CsCu2F6 [I41/amd]; DFT (r2SCAN); density: 4.67 g/cm^3; decomposition energy (negative if stable): -47 meV/atom; cohesive energy: 3.67 eV atom⁻¹; electronic density of states at the Fermi level N(E_F): 0.13 per eV per atom
GaNaS [Cmcm]; DFT (r2SCAN); density: 3.32 g/cm^3; cohesive energy: 3.23 eV atom⁻¹
BaC2N2O2 [R-3c]; r2SCAN+rVV10; density: 3.82 g/cm^3; decomposition energy (negative if stable): -22 meV/atom; cohesive energy: 6.11 eV atom⁻¹
AsFeLaO [P4/nmm]; DFT (r2SCAN); density: 6.48 g/cm^3; decomposition energy (negative if stable): -93 meV/atom; cohesive energy: 5.59 eV atom⁻¹
Cl6Cs3Lu [R-3c]; DFT (PBE); density: 3.20 g/cm^3; decomposition energy (negative if stable): -18 meV/atom; cohesive energy: 3.69 eV atom⁻¹
BaClO2Sb [Cmcm]; rev-vdW-DF2; density: 5.20 g/cm^3; decomposition energy (negative if stable): -63 meV/atom
KSrNi4As4 [Cmmm]; r2SCAN+rVV10; density: 5.94 g/cm^3; decomposition energy (negative if stable): 17 meV/atom; cohesive energy: 4.05 eV atom⁻¹; electronic density of states at the Fermi level N(E_F): 0.60 per eV per atom
LuNi3Si2 [P6/mmm]; DFT (PBE); density: 8.22 g/cm^3; decomposition energy (negative if stable): 35 meV/atom; cohesive energy: 5.31 eV atom⁻¹; electronic density of states at the Fermi level N(E_F): 0.65 per eV per atom
LiFeO2 [P-421m]; r2SCAN+U; density: 4.39 g/cm^3; vs experiment: LiFeO2 (cubic, Fm-3m): density = 4.368 g/cm³ (single crystal)
F5MoNV [P4cc]; r2SCAN+rVV10; density: 3.69 g/cm^3; decomposition energy (negative if stable): 101 meV/atom; cohesive energy: 5.01 eV atom⁻¹
CuAu3S2 [R-3m]; r2SCAN+rVV10; density: 8.67 g/cm^3; decomposition energy (negative if stable): 76 meV/atom; cohesive energy: 3.67 eV atom⁻¹
Ag3S4Sb [Pmn21]; DFT (r2SCAN); density: 4.92 g/cm^3; decomposition energy (negative if stable): 9 meV/atom; cohesive energy: 3.05 eV atom⁻¹
AuBiNiSn [P21/m]; DFT (r2SCAN); density: 11.52 g/cm^3; decomposition energy (negative if stable): 22 meV/atom; cohesive energy: 3.50 eV atom⁻¹; electronic density of states at the Fermi level N(E_F): 0.46 per eV per atom
Y2In3N5 [P21]; DFT (r2SCAN); density: 5.96 g/cm^3; decomposition energy (negative if stable): 100 meV/atom; cohesive energy: 4.68 eV atom⁻¹
ZnBe2I4Br2 [I-42d]; r2SCAN+rVV10; density: 4.47 g/cm^3; decomposition energy (negative if stable): 21 meV/atom; cohesive energy: 2.82 eV atom⁻¹
Na3AlF6 [R-3], no spin; r2SCAN+rVV10; density: 2.84 g/cm^3; cohesive energy: 4.67 eV atom⁻¹; vs experiment: Na3AlF6 (monoclinic, P21/c): density = 2.9 g/cm³ (293 K)
KAg2F7 [C2]; BEEF-vdW; density: 3.47 g/cm^3
CoGeH2Pa [P-6m2]; r2SCAN+rVV10; density: 10.37 g/cm^3; cohesive energy: 4.51 eV atom⁻¹; electronic density of states at the Fermi level N(E_F): 0.156 per eV per atom
Zr2TcCd [P4/mmm]; DFT (r2SCAN); density: 8.25 g/cm^3; decomposition energy (negative if stable): -13 meV/atom; cohesive energy: 5.00 eV atom⁻¹; electronic density of states at the Fermi level N(E_F): 0.81 per eV per atom
Au3Ba6La2 [R-3m]; DFT (PBEsol); density: 5.67 g/cm^3; electronic density of states at the Fermi level N(E_F): 1.33 per eV per atom
O13V6 [C2/m]; DFT (PBE); density: 3.86 g/cm^3; decomposition energy (negative if stable): -22 meV/atom; cohesive energy: 6.19 eV atom⁻¹; electronic density of states at the Fermi level N(E_F): 0.37 per eV per atom; vs experiment: density = 3.9 g/cm³ (monoclinic)
N2ScTa [P63/mmc]; DFT (PBE); density: 9.72 g/cm^3; decomposition energy (negative if stable): -118 meV/atom; cohesive energy: 7.34 eV atom⁻¹; electronic density of states at the Fermi level N(E_F): 0.01 per eV per atom
Au2BaGa2 [I4/mmm]; DFT (r2SCAN); density: 9.61 g/cm^3; decomposition energy (negative if stable): 11 meV/atom; cohesive energy: 3.53 eV atom⁻¹; electronic density of states at the Fermi level N(E_F): 0.55 per eV per atom
CrLiSe2 [Pnnm]; DFT (r2SCAN); density: 5.10 g/cm^3; decomposition energy (negative if stable): 106 meV/atom; cohesive energy: 3.54 eV atom⁻¹; electronic density of states at the Fermi level N(E_F): 0.02 per eV per atom
cubic AuBiCa; r2SCAN+rVV10; density: 9.15 g/cm^3; decomposition energy (negative if stable): -109 meV/atom; cohesive energy: 3.65 eV atom⁻¹; electronic density of states at the Fermi level N(E_F): 0.09 per eV per atom
PZr [Fm-3m]; DFT (r2SCAN); density: 5.48 g/cm^3; decomposition energy (negative if stable): 47 meV/atom; cohesive energy: 6.05 eV atom⁻¹; electronic density of states at the Fermi level N(E_F): 0.46 per eV per atom; vs experiment: density = 5.43 g/cm³ (α, X-ray)
rock-salt GaN [Fm-3m]; r2SCAN+rVV10; density: 7.46 g/cm^3; decomposition energy (negative if stable): 447 meV/atom; cohesive energy: 4.18 eV atom⁻¹; vs experiment: GaN (wurtzite, P63mc): cohesive energy = 4.48 eV per atom; GaN (zincblende, wurtzite): density = 6.1 g/cm³ (300 K)
CdHg2Te4Tl2 [C2]; DFT (PBEsol); density: 8.42 g/cm^3
F5FeK2 [C2/m]; DFT (r2SCAN); density: 3.21 g/cm^3; decomposition energy (negative if stable): -21 meV/atom; cohesive energy: 4.26 eV atom⁻¹; vs experiment: F5FeK2 (orthorhombic, Pn2_1a, Pna21): density = 3.16 g/cm³ (measured density)
PbSbTl2 [P4/nmm]; DFT (r2SCAN); density: 9.87 g/cm^3; decomposition energy (negative if stable): 44 meV/atom; electronic density of states at the Fermi level N(E_F): 0.36 per eV per atom
Mo2N4TiZr [P4mm]; DFT (r2SCAN); density: 7.695 g/cm^3; mean nearest-neighbour distance: 2.166 angstrom; lattice constant a: 3.050 angstrom; lattice parameter c: 8.976 angstrom; ⟨d_NN⟩ (Mo site, 6-fold coordination): 2.191 angstrom
Li3AgS2 [Ibam]; DFT (PBE); density: 3.06 g/cm^3; decomposition energy (negative if stable): 5 meV/atom; cohesive energy: 3.28 eV atom⁻¹